First-principles data

We ran r2SCAN+rVV10 shifted to the HSE06 gap on Rb3Ac3NpSe8 (R-3m) and found that its ordinary refractive index at 589 nm is 2.27 and its refractive index along the c axis at 589 nm is 2.09.
When CaU(PO4)2 (Pnma, No. 62) is calculated with r2SCAN+U shifted to the HSE06 gap, the n (E ∥ a, λ = 589 nm) is 1.75, the refractive index along the b axis at 589 nm is 1.77 and the refractive index along the c axis at 589 nm is 1.83.
We ran r2SCAN shifted to the HSE06 gap on Na3Ca2TcO6 (C2/m, No. 12) and found that its n (λ = 589 nm, E at 36° to a) is 0.93, its refractive index (589 nm, 46° from c) is 0.93 and its refractive index at 589 nm for light polarized at 28° to b is 1.76.
We ran r2SCAN+rVV10 shifted to the HSE06 gap on C12H9NO3 (P-1) and found that its n (λ = 589 nm, E at 46° to a) is 1.54, its refractive index at 589 nm for light polarized at 39° to b is 1.89 and its refractive index (589 nm, 44° from c) is 2.67.
We ran r2SCAN shifted to the HSE06 gap on K2Ca3F8 (C2/m, No. 12) and found that its refractive index along a* (λ = 589 nm) is 1.36, its refractive index along the c axis at 589 nm is 1.38 and its refractive index along the b axis at 589 nm is 1.38.
We ran r2SCAN shifted to the HSE06 gap on Ba2Pb (Pnma, No. 62) and found that its n (E ∥ a, λ = 589 nm) is 3.16, its refractive index along the b axis at 589 nm is 3.01 and its refractive index along the c axis at 589 nm is 2.88.
We ran r2SCAN+rVV10 shifted to the HSE06 gap on CsTl2ZnCl5 (I4/mcm, No. 140) and found that its ordinary refractive index at 589 nm is 1.98 and its refractive index along the c axis at 589 nm is 1.95.
When C12H16NiS8 (P1, No. 1) is calculated with r2SCAN+rVV10 shifted to the HSE06 gap, the refractive index at 589 nm for light polarized at 29° to b is 1.71, the refractive index (589 nm, 45° from c) is 1.73 and the n (λ = 589 nm, E at 13° to a) is 2.27.
We ran r2SCAN shifted to the HSE06 gap on hexagonal WO3 (P63/mcm, No. 193) and found that its ordinary refractive index at 589 nm is 2.26 and its refractive index along the c axis at 589 nm is 2.43. When WO3 (P21/c) is measured, the refractive index is 2.3 and the refractive index is 2.5 (single crystal, 298 K, mean of principal indices, modified Chaulnes method).
When Ca2TeBr2 (P-3m1, No. 164) is calculated with r2SCAN+rVV10 shifted to the HSE06 gap, the ordinary refractive index at 589 nm is 2.14 and the refractive index along the c axis at 589 nm is 2.09.
We ran r2SCAN+U shifted to the HSE06 gap on TlZnCrF6 (P312, No. 149) and found that its ordinary refractive index at 589 nm is 1.59 and its refractive index along the c axis at 589 nm is 1.58.
We ran r2SCAN shifted to the HSE06 gap on RbRh(PO4)2 (C2/m, No. 12) and found that its refractive index at 589 nm for light polarized at 15° to b is 0.54, its refractive index (589 nm, 38° from c) is 0.93 and its n (λ = 589 nm, E at 43° to a) is 1.18.
When NaYZn(SO4)3 (R3c, No. 161) is calculated with r2SCAN shifted to the HSE06 gap, the ordinary refractive index at 589 nm is 1.57 and the refractive index along the c axis at 589 nm is 1.58.
We ran r2SCAN+rVV10 shifted to the HSE06 gap on K2S2 (P-62m, No. 189) and found that its ordinary refractive index at 589 nm is 1.74 and its refractive index along the c axis at 589 nm is 2.03.
We ran r2SCAN shifted to the HSE06 gap on Na3Ag3P2 (R-3m, No. 166) and found that its ordinary refractive index at 589 nm is 4.45 and its refractive index along the c axis at 589 nm is 3.40.
When NaSO2 (P2/c, No. 13) is calculated with r2SCAN shifted to the HSE06 gap, the refractive index along the b axis at 589 nm is 1.64, the n (λ = 589 nm, E at 30° to a) is 1.80 and the refractive index (589 nm, 59° from c) is 2.29.